With DFT (PBEsol), we obtain for CuAlSeTe [I212121] a largest normal-mode wavenumber at the simulation cell's Brillouin-zone center of 333.7 1/cm.